Simulation summary

According to HSEsol, BeLa2O4 in P21/c has a calculated least direct gap of 5.53 eV, a density of 6.75 g/cm³ and an energy above competing phases of 14 meV/atom. At the PET-MAD-S 1.6 (machine-learned potential) level, F6LiPbRb in P312 shows a lowest optical phonon at the zone centre (negative if imaginary) of 66.82 cm⁻¹. At the SevenNet-0 (machine-learned potential) level, CdGeLi2Se2Te2 in Fmm2 shows a shear modulus (Hill average) of 8.22 GPa, a Young's modulus (Hill average) of 22.37 GPa, a Poisson's ratio (Hill average) of 0.360, a longitudinal speed of sound in a polycrystal of 2.906 km/s, a transverse speed of sound in a polycrystal of 1.359 km/s and an elastic Debye temperature of 149.1 K. At the DFT (PBEsol) level, Ru4VZr5(110) in P4/mmm (thickness t = 6.8 Å) (remark: doubtful) shows a net moment of 0.13 μB per atom. At the r2SCAN+rVV10 level, AgScSe4Zr in Imma (300 K) shows a lattice thermal conductivity of 1.9 W/(m K), an isotopically pure lattice thermal conductivity of 1.9 W/(m K), a lattice thermal conductivity in 100 nm grains of 1.3 W/(m K), a lattice thermal diffusivity of 1.2 mm²/s, an isochoric heat capacity of 1.58 MJ/(m³ K) and a heat capacity weighted anharmonic linewidth percent of frequency of 3.1. According to r2SCAN meta-GGA, CuNa2O10Si4 in P-1 has an elastic constant (C11) of 179 GPa, an elastic constant (C12) of 30.0 GPa, an elastic constant (C13) of 36.2 GPa, an elastic constant (C22) of 59.4 GPa, an elastic constant (C23) of 32.1 GPa and an elastic constant (C33) of 181 GPa. According to r2SCAN+rVV10, Sc2Sn2Te5 in P-3m1 has a lowest optical phonon at the zone centre (negative if imaginary) of 34.06 cm⁻¹. According to r2SCAN+U, Au2NiO6Tl in C2/c has an electron mass (at 11° from [101]) of 1.6 m_e, an electron mass (along b) of 3.2 m_e and an electron mass (at 26° from c) of 5.7 m_e. According to r2SCAN meta-GGA, CuPSe2 in Pnma has a mean Bader charge (Cu) of 0.47 e, a mean Bader charge (P) of 0.28 e and a mean Bader charge (Se) of -0.37 e. At the r2SCAN+rVV10 level, NpS4ScTl2 in P2/m shows an energy above hull of 25 meV/atom, a cohesive energy of 4.80 eV/atom, a density of 6.81 g/cm³ and a formation energy with spin-orbit coupling of -1.450 eV/atom. At the r2SCAN+rVV10 level, Ba3HfS5 in I4/mcm (remark: has imaginary modes) shows a most imaginary phonon frequency of -49 cm-1, a highest phonon frequency of 429 cm-1 and a highest longitudinal phonon frequency at gamma of 429 cm-1. According to r2SCAN with HSE06 band edges, a F atom occupying an O lattice site in La2O7Zr2 in C2/m (2c lattice site at (0, 0, 0.5) in reduced coordinates) (remark: further charges may be stable) has an emission width at 300 K (hole capture at charge 0) of 0.72 eV. According to r2SCAN meta-GGA, F4LuS4Sc3 in I4mm (+2.25% biaxial strain in (110), no Poisson relaxation) has a mean distance to the nearest neighbour of 2.454 Å, a shortest distance from Sc to its first shell of neighbours of 2.310 Å and a longest distance from Sc to its first shell of neighbours of 2.434 Å. At the HSE06 hybrid DFT level, a Li atom occupying a Mg lattice site in CdMg5S6 in C2/m (at (x, y, z) = (0, 0.33, 0), Wyckoff 4g) shows a transition level above valence band (+1/-1) of 0.25 eV and a transition level below conduction band (+1/-1) of 2.82 eV. At the HSE06 hybrid DFT level, Ag2Al2S3Se in C2 shows a calculated band gap of 2.92 eV. According to r2SCAN+D4, Cd2O4Sn in Pbam has a calculated band gap of 1.16 eV.